Simulation summary

* LuScSe2 in P-6m2, 2 + 2 superlattice: GGA-PBEsol D(E) averaged from about 0.4 eV below to about 0.4 eV above E$_{F}$ 0.417 states/eV per atom
* trigonal Th(HPO$_{3}$)$_{2}$ in P$\bar{3}$m1, #164: r²SCAN+rVV10 shifted to the HSE06 gap optical absorption edge at 1 μm⁻¹ (direct transitions only) 7.46 eV, calculated absorption onset energy minus bandgap 0.47 eV, optical absorption edge at 10 μm⁻¹ (direct transitions only) 7.64 eV, coefficient of direct absorption for 589 nm light 0.00 per μm, ideal solar cell efficiency η (thickness L = 0.5 μm, direct absorption) 0.0 %
* rhombohedral Er7IrI12 in R-3: r²SCAN+rVV10 ΔE(VB1–VB2) 0.00 eV
* rhombohedral Ba$_{3}$SeF$_{3}$ in R$\bar{3}$, #148: r²SCAN+rVV10 and r²SCAN Fröhlich coupling constant α for electrons 2.52, electron polaron binding energy 75 meV, polaron mass for electrons 1.9 m_0, average LO phonon energy 29 meV